First-principles data

Within r²SCAN, SrSc2Mg9 (space group R-3m, No. 166) is found to have a M_tot of 0.74 μB per formula unit.

Within r²SCAN+U, Rb2TlFeF6 (space group Fm-3m) is found to have a M_tot of 0.00 μB per formula unit.

MgAs2O6 (space group P-31m, No. 162) was studied in HSE06, where its M_tot equals 0.00 μB per formula unit.

Within r²SCAN, ScMnCo4 (space group P6_3mc, No. 186) is found to have a M_tot of 10.14 μB per formula unit.

Within r²SCAN+rVV10, Ti5Sb3 (space group P63/mcm) is found to have a M_tot of 1.67 μB per formula unit.

Within HSEsol, Mg3Ge9B36C (space group R3m, No. 160) is found to have a M_tot of 0.00 μB per formula unit.

CaCo2P2 (space group I4/mmm) was studied in PBE+D2, where its M_tot equals 1.10 μB per formula unit.

Ra2InSb2F (space group P2_12_12_1, No. 19) was studied in r²SCAN+rVV10, where its M_tot equals 0.00 μB per formula unit.

Ca2Ti2O5Cl2 (space group I4/mmm, No. 139) was studied in optB86b-vdW, where its M_tot equals 0.00 μB per formula unit.

Ba3Lu2Hf3O12 (space group R3, No. 146) was studied in HSE06, where its M_tot equals 0.00 μB per formula unit.

ZrTaN3 (space group R3c, No. 161) was studied in r²SCAN, where its M_tot equals 0.00 μB per formula unit.

KSrNb2O6 (space group Fm-3m, No. 225) was studied in r²SCAN, where its M_tot equals 0.00 μB per formula unit.